Computed values

We ran DFT-r2SCAN on wurtz-stannite HgCu2SiSe4 and found that its volume of the unit cell (Z = 2) is 360.5 Å³.

When EuAu2 in Imma is calculated with DFT-r2SCAN, the volume of the unit cell is 282.5 Å³ and the number of atoms in the cell is 12.

When V3Ti5C2N2 in Cm, no. 8 is calculated with DFT-PBEsol, the volume of the unit cell is 280.4 Å³, the number of atoms in the cell is 24 and the volume per atom is 11.68 Å³.

When Ga2Y3 in P4/mbm, no. 127 is calculated with DFT-r2SCAN, the volume of the unit cell (Z = 2) is 254.0 Å³.

When Ga8PAs3Sb4 in R3m, no. 160 is calculated with PET-MAD-S 1.6 (machine-learned potential), the volume of the unit cell (hexagonal axes) is 1223 Å³ and the number of atoms in the cell is 48.

When CuAu-ordered AlGaAs2 in P-4m2 is calculated with DFT (LDA), the volume of the unit cell is 89.09 Å³, the number of atoms in the cell is 4 and the volume per atom is 22.27 Å³.

We ran r²SCAN+U on MnCaF4 in I4/mcm, no. 140 and found that its volume of the unit cell (24 atoms) is 304.6 Å³ and its volume per atom is 12.69 Å³.

We ran DFT-r2SCAN on Ga4V2Hf in I4/mmm, no. 139 and found that its volume of the unit cell (Z = 2) is 214.6 Å³.